{"formula": "AuTaO3", "sg": "C2/m, no. 12", "xc": "r2SCAN+rVV10", "magnetic moment per formula unit [μB]": 0.00}
{"formula": "V2Mo2O11", "sg": "R-3m, no. 166", "xc": "r2SCAN+rVV10", "magnetic moment [μB/formula unit]": 0.00}
{"formula": "Pd33Se4", "sg": "Amm2", "xc": "r2SCAN+rVV10", "remark": "the magnetic order is undecided", "total spin moment [μB per formula unit]": 8.55}
{"formula": "AuInS2", "sg": "P63/mmc", "xc": "r²SCAN", "net magnetic moment [μB per formula unit]": 0.00}
{"formula": "Rh7Co", "sg": "Fm-3m, no. 225", "xc": "HSE06", "remark": "not the ground state", "total magnetic moment per formula unit [μB]": 3.29}
{"formula": "Ta2GaC MAX phase", "sg": "P63/mmc", "xc": "r²SCAN", "M_tot per f.u. [Bohr magnetons]": 0.00}
{"formula": "LaNbSi3", "sg": "P63/mmc", "xc": "r²SCAN", "net magnetic moment [μB/formula unit]": 0.00}
{"formula": "ErNi4Ag", "sg": "F-43m, no. 216", "xc": "r²SCAN", "remark": "doubtful; another spin order may be lower", "total spin moment per formula unit [μB]": 4.43}
{"formula": "Ni9GaGe2", "sg": "P-3m1, no. 164", "xc": "GGA-PBEsol", "remark": "another spin order may be lower", "magnetic moment per formula unit [μB]": 0.65}
{"formula": "PmP2O6Br", "sg": "P2_1/c, no. 14", "xc": "r2SCAN+rVV10", "remark": "4f moments left out", "magnetic moment per formula unit [μB]": 0.00}
{"formula": "PtCoAl", "sg": "P3m1, no. 156", "xc": "GGA-PBEsol", "remark": "another spin order may be lower", "total magnetic moment [μB per formula unit]": 0.78}
{"formula": "MoWF10", "sg": "P-1, no. 2", "xc": "LDA", "remark": "another spin order may be lower", "total spin moment [μB/formula unit]": 2.00}